First-principles data

1. WPtCu (space group #129): PBEsol bulk modulus 249 GPa
2. Ga3SbN3As (space group #156): PBEsol (remark: without LO-TO splitting) top optical phonon 701 cm-1
3. Ca2Lu2Sn2O (space group #139): r²SCAN mean Bader charge (Ca) 1.40 e, mean Bader charge (Lu) 1.58 e, mean Bader charge (Sn) -2.21 e, mean Bader charge (O) -1.52 e
4. K2Pt3O8(1 0 0) surface (space group #12): r²SCAN surface ionization energy 2.90 eV
5. KTiPSe5 (space group #12), hole transport: r2SCAN + SOC (remark: The undoped crystal's own electrons and holes change the coefficient by 10 μV/K or more up to 10¹⁹ per cm³ at 900 K, and the second set's often at heavier doping and lower temperature too. Those values hang on the gap, and on giving electrons and holes the same relaxation time. r2SCAN usually makes a gap too narrow. HSE06 gives these bands a gap of 1.63 eV) Seebeck coefficient at 600 K (doping 1e+18 per cm³) 708 μV/K, Seebeck coefficient at 600 K (doping 1e+19 per cm³) 510 μV/K, Seebeck coefficient at 600 K (doping 1e+20 per cm³) 314 μV/K, Seebeck coefficient at 600 K (doping 1e+21 per cm³) 130 μV/K
6. I4122 CdAs2(110) on P3221 SiO2(10-10): r2SCAN+rVV10 shortest distance across 1.80 Å
7. NaLuRuH6 (space group #216): r²SCAN energy of formation -0.57 eV/atom
8. ordered CdHf0.5Zr0.5N2 (space group #10): PBEsol shear modulus (Hill average) 64.75 GPa, Young's modulus (Hill average) 174.4 GPa, Poisson's ratio (Hill average) 0.347, longitudinal speed of sound in a polycrystal 5.509 km/s, transverse speed of sound in a polycrystal 2.666 km/s
9. Ca2NF (space group #59): HSE06 energy of formation -2.05 eV/atom
10. TaNbIr (space group Cmm2): r²SCAN shear modulus 122 GPa, Young's modulus 316 GPa
11. Ca2RhBi2 (space group C2/m): r2SCAN+rVV10 mean Bader charge (Ca) 1.37 e, mean Bader charge (Rh) -1.10 e, mean Bader charge (Bi) -0.82 e
12. Si, substitutional Sn next to substitutional Ga: HSE06 (remark: shallow levels aren't counted) lowest stable charge -1 e
13. LaH2I (space group #166): PET-OMAD-S+D3(BJ) (machine-learned potential) volume 18.8 Å³/atom
14. Ca3Sc4O9 (space group #146), on the lattice of Sr3Sc4O9: PBEsol (remark: without LO-TO splitting) top optical phonon 662 cm-1
15. CdIn4I6 (space group P4/mnc): r2SCAN+rVV10 nearest neighbours (Cd–I) 2.88 Å, nearest neighbours (In–I) 3.40 Å
16. ZrPt9Ga2 (space group P4/mmm): r²SCAN plasma frequency 3.48 eV, rms Fermi velocity 3.45 ×10⁵ m/s, resistivity times mean free path 15.5 ×10⁻¹⁶ Ω m², lowest plasma frequency 3.35 eV, highest plasma frequency 3.54 eV, resistivity times mean free path along best axis 14.7 ×10⁻¹⁶ Ω m²